Computed values

DFT (r2SCAN) predicts that lead titanium oxide (PbTiO₃) in P2/c has an isochoric heat capacity (50 K) of 28.5 J/(mol K), an isochoric heat capacity (100 K) of 54.5 J/(mol K), an isochoric heat capacity (200 K) of 84.0 J/(mol K), an isochoric heat capacity (298 K) of 99.0 J/(mol K), an isochoric heat capacity (600 K) of 116.0 J/(mol K) and an isochoric heat capacity (1000 K) of 121.5 J/(mol K). Experiment gives PbTiO3 (P4mm) a heat capacity of 104.4 J/(mol K) (298 K). r2SCAN+U predicts that LiNi(SO4)F in P-1 has an isochoric heat capacity (50 K) of 19.2 J/(mol K), an isochoric heat capacity (100 K) of 56.0 J/(mol K), an isochoric heat capacity (200 K) of 107.2 J/(mol K), an isochoric heat capacity (298 K) of 136.0 J/(mol K), an isochoric heat capacity (600 K) of 175.2 J/(mol K) and an isochoric heat capacity (1000 K) of 189.6 J/(mol K). r2SCAN+rVV10 gives Sb₂Se₂S in R3̄m an isochoric heat capacity (50 K) of 56.5 J/(mol K), an isochoric heat capacity (100 K) of 96.5 J/(mol K), an isochoric heat capacity (200 K) of 116.0 J/(mol K), an isochoric heat capacity (298 K) of 120.5 J/(mol K), an isochoric heat capacity (600 K) of 123.5 J/(mol K) and an isochoric heat capacity (1000 K) of 124.5 J/(mol K). DFT (r2SCAN) predicts that lithium niobium oxide (Li₃NbO₄) in Pmn2₁ has an isochoric heat capacity (50 K) of 15.2 J/(mol K), an isochoric heat capacity (100 K) of 46.4 J/(mol K), an isochoric heat capacity (200 K) of 108.8 J/(mol K), an isochoric heat capacity (298 K) of 144.0 J/(mol K), an isochoric heat capacity (600 K) of 181.6 J/(mol K) and an isochoric heat capacity (1000 K) of 192.8 J/(mol K). DFT (r2SCAN) gives Cu₂HgGeSe₂S₂ in Fmm2 an isochoric heat capacity (50 K) of 71.2 J/(mol K), an isochoric heat capacity (100 K) of 128.8 J/(mol K), an isochoric heat capacity (200 K) of 173.6 J/(mol K), an isochoric heat capacity (298 K) of 187.2 J/(mol K), an isochoric heat capacity (600 K) of 196.0 J/(mol K) and an isochoric heat capacity (1000 K) of 198.4 J/(mol K). DFT (r2SCAN) gives Ba₆SrZr(BO₃)₆ in R3̄ an isochoric heat capacity (50 K) of 134 J/(mol K), an isochoric heat capacity (100 K) of 298 J/(mol K), an isochoric heat capacity (200 K) of 464 J/(mol K), an isochoric heat capacity (298 K) of 557 J/(mol K), an isochoric heat capacity (600 K) of 698 J/(mol K) and an isochoric heat capacity (1000 K) of 755 J/(mol K). r2SCAN+rVV10 gives rubidium lead thorium selenide (Rb₂PbThSe₄) in P2/m an isochoric heat capacity (50 K) of 108.8 J/(mol K), an isochoric heat capacity (100 K) of 166.4 J/(mol K), an isochoric heat capacity (200 K) of 190.4 J/(mol K), an isochoric heat capacity (298 K) of 195.2 J/(mol K), an isochoric heat capacity (600 K) of 198.4 J/(mol K) and an isochoric heat capacity (1000 K) of 199.2 J/(mol K). DFT (r2SCAN) predicts that CeFeGe3 in I4mm has an isochoric heat capacity (50 K) of 41.0 J/(mol K), an isochoric heat capacity (100 K) of 82.5 J/(mol K), an isochoric heat capacity (200 K) of 110.0 J/(mol K), an isochoric heat capacity (298 K) of 117.5 J/(mol K), an isochoric heat capacity (600 K) of 123.0 J/(mol K) and an isochoric heat capacity (1000 K) of 124.0 J/(mol K). r2SCAN+U gives indium niobium vanadium chloride (In₂Nb₆VCl₁₈) in R3̄ an isochoric heat capacity (50 K) of 176 J/(mol K), an isochoric heat capacity (100 K) of 386 J/(mol K), an isochoric heat capacity (200 K) of 567 J/(mol K), an isochoric heat capacity (298 K) of 621 J/(mol K), an isochoric heat capacity (600 K) of 659 J/(mol K) and an isochoric heat capacity (1000 K) of 670 J/(mol K). DFT (r2SCAN) predicts that Bi(SeO3)Cl in Pnma has an isochoric heat capacity (50 K) of 40.8 J/(mol K), an isochoric heat capacity (100 K) of 73.8 J/(mol K), an isochoric heat capacity (200 K) of 106.2 J/(mol K), an isochoric heat capacity (298 K) of 123.0 J/(mol K), an isochoric heat capacity (600 K) of 141.0 J/(mol K) and an isochoric heat capacity (1000 K) of 146.4 J/(mol K). r2SCAN+rVV10 gives AsTe in Fm3̄m an isochoric heat capacity (50 K) of 27.8 J/(mol K), an isochoric heat capacity (100 K) of 42.4 J/(mol K), an isochoric heat capacity (200 K) of 47.8 J/(mol K), an isochoric heat capacity (298 K) of 49.0 J/(mol K), an isochoric heat capacity (600 K) of 49.6 J/(mol K) and an isochoric heat capacity (1000 K) of 49.8 J/(mol K). DFT (r2SCAN) gives NbO(PO4) in Pna21 an isochoric heat capacity (50 K) of 17.5 J/(mol K), an isochoric heat capacity (100 K) of 46.9 J/(mol K), an isochoric heat capacity (200 K) of 91.0 J/(mol K), an isochoric heat capacity (298 K) of 116.2 J/(mol K), an isochoric heat capacity (600 K) of 151.9 J/(mol K) and an isochoric heat capacity (1000 K) of 165.2 J/(mol K). DFT (r2SCAN) predicts that aragonite-type SrCO₃ has an isochoric heat capacity (50 K) of 17.0 J/(mol K), an isochoric heat capacity (100 K) of 45.0 J/(mol K), an isochoric heat capacity (200 K) of 68.5 J/(mol K), an isochoric heat capacity (298 K) of 81.0 J/(mol K), an isochoric heat capacity (600 K) of 104.0 J/(mol K) and an isochoric heat capacity (1000 K) of 115.5 J/(mol K). When it is measured, the heat capacity is 19.46 cal/(mol K) (strontianite, 298 K). DFT (r2SCAN) gives C14 ZrAl2 in P63/mmc an isochoric heat capacity (50 K) of 8.4 J/(mol K), an isochoric heat capacity (100 K) of 32.7 J/(mol K), an isochoric heat capacity (200 K) of 57.6 J/(mol K), an isochoric heat capacity (298 K) of 66.0 J/(mol K), an isochoric heat capacity (600 K) of 72.6 J/(mol K) and an isochoric heat capacity (1000 K) of 74.1 J/(mol K). DFT (r2SCAN) predicts that SrAl2O4 in P63 has an isochoric heat capacity (50 K) of 22.4 J/(mol K), an isochoric heat capacity (100 K) of 51.8 J/(mol K), an isochoric heat capacity (200 K) of 94.5 J/(mol K), an isochoric heat capacity (298 K) of 121.8 J/(mol K), an isochoric heat capacity (600 K) of 156.1 J/(mol K) and an isochoric heat capacity (1000 K) of 167.3 J/(mol K). Experiment gives SrAl2O4 (P21) a heat capacity of 119.03 J/(mol K) (298 K). DFT (r2SCAN) gives Ag₃(SO₄)F in P4̄3m an isochoric heat capacity (50 K) of 74.7 J/(mol K), an isochoric heat capacity (100 K) of 117.0 J/(mol K), an isochoric heat capacity (200 K) of 153.9 J/(mol K), an isochoric heat capacity (298 K) of 174.6 J/(mol K), an isochoric heat capacity (600 K) of 205.2 J/(mol K) and an isochoric heat capacity (1000 K) of 216.0 J/(mol K).